We ran r²SCAN+rVV10 on orthorhombic C5H7BrO2 (space group P212121, no. 19) and found that its shortest C–H bond length is 1.09 Å, its shortest C–O bond length is 1.21 Å and its shortest C–Br bond length is 1.95 Å.
We ran r²SCAN+rVV10 on CsRb3I4 (space group Cmmm) and found that its shortest Rb–I bond length is 3.63 Å and its shortest Cs–I bond length is 3.77 Å.
When tetragonal CuNi14W (space group P4/mmm, no. 123) is calculated with DFT-r2SCAN, the Ni–Ni nearest-neighbor distance is 2.46 Å, the shortest Ni–Cu bond length is 2.49 Å and the shortest W–Ni bond length is 2.49 Å.
When Ni5Pd12Pt (space group C2/m) is calculated with DFT-r2SCAN, the Pd–Pd nearest-neighbor distance is 2.64 Å, the shortest Ni–Pd bond length is 2.65 Å and the shortest Pd–Pt bond length is 2.69 Å.
We ran r²SCAN+U on K5Np3O12 (space group P-62m) and found that its shortest Np–O bond length is 1.86 Å and its shortest K–O bond length is 2.70 Å.
We ran DFT-r2SCAN on tetragonal Fe2Ce2O3S2 (space group I4/mmm, no. 139) and found that its shortest Fe–O bond length is 2.00 Å, its shortest Ce–O bond length is 2.34 Å and its shortest Fe–S bond length is 2.60 Å.
When orthorhombic Sr3(PO4)2 (strontium orthophosphate) (space group Cmce, no. 64) is calculated with DFT-r2SCAN, the shortest P–O bond length is 1.53 Å and the shortest Sr–O bond length is 2.43 Å.
We ran r²SCAN+rVV10 on K4Ce3PmS8 (space group R-3m) and found that its shortest Pm–S bond length is 2.85 Å, its shortest Ce–S bond length is 2.87 Å and its shortest K–S bond length is 3.21 Å.
When triclinic CuSeO4 (copper(II) selenate) (space group P-1, no. 2) is calculated with DFT-r2SCAN, the shortest Se–O bond length is 1.65 Å and the shortest Cu–O bond length is 1.90 Å.
When Ca2LaAu3 (space group Cmmm) is calculated with DFT-r2SCAN, the shortest Ca–Au bond length is 3.14 Å and the shortest La–Au bond length is 3.17 Å.
We ran DFT-r2SCAN on tetragonal Ni6SrAs2 (space group P4/mmm, no. 123) and found that its shortest Ni–As bond length is 2.32 Å, its Ni–Ni nearest-neighbor distance is 2.42 Å and its shortest Sr–As bond length is 3.29 Å.
When orthorhombic Co4La3Si4 (space group Immm, no. 71) is calculated with DFT-r2SCAN, the shortest Co–Si bond length is 2.33 Å and the shortest La–Co bond length is 3.07 Å.
We ran DFT-r2SCAN on hexagonal VZr6Te2 (space group P-62m, no. 189) and found that its shortest Zr–V bond length is 2.67 Å and its shortest Zr–Te bond length is 3.00 Å.
We ran DFT-r2SCAN on Cu8Sb (space group I4/mmm) and found that its Cu–Cu nearest-neighbor distance is 2.47 Å and its shortest Cu–Sb bond length is 2.67 Å.
When trigonal Bi2ZrHf3As2 (space group P3m1, no. 156) is calculated with DFT-r2SCAN, the shortest Hf–As bond length is 2.65 Å, the shortest Zr–As bond length is 2.68 Å and the shortest Hf–Bi bond length is 3.00 Å.
We ran DFT-r2SCAN on Sc3Zn3Al (space group Imm2) and found that its shortest Zn–Al bond length is 2.50 Å, its Zn–Zn nearest-neighbor distance is 2.53 Å and its shortest Sc–Zn bond length is 2.86 Å.